Compound, Space group, Method, Result
YZnIn, Imm2, DFT (r2SCAN), 5p-projected electron count per In site in the occupied bands 2.8; occupied In 5p band center relative to the Fermi level -2.46 eV
C2H9FeNO7P2, P-1, r2SCAN+U+rVV10, 2p-projected electron count per C site in the occupied bands 2.9; VBM-referenced center of mass of the occupied C 2p partial DOS -5.92 eV; 3p-projected electron count per P site in the occupied bands 1.2; VBM-referenced center of mass of the occupied P 3p partial DOS -6.80 eV; 2p-projected electron count per O site in the occupied bands 5.0; VBM-referenced center of mass of the occupied O 2p partial DOS -4.88 eV
alpha-Y2NCl3, -, DFT (r2SCAN), 4d-projected electron count per Y site in the occupied bands 1.5; VBM-referenced center of mass of the occupied Y 4d partial DOS -2.17 eV; 2p-projected electron count per N site in the occupied bands 4.1; VBM-referenced center of mass of the occupied N 2p partial DOS -0.55 eV; 3p-projected electron count per Cl site in the occupied bands 5.5; VBM-referenced center of mass of the occupied Cl 3p partial DOS -2.78 eV
Ca2RhAl3, P63/mmc, DFT (r2SCAN), 4d-projected electron count per Rh site in the occupied bands 8.6; occupied Rh 4d band center relative to the Fermi level -2.29 eV; 3p-projected electron count per Al site in the occupied bands 2.6; occupied Al 3p band center relative to the Fermi level -2.55 eV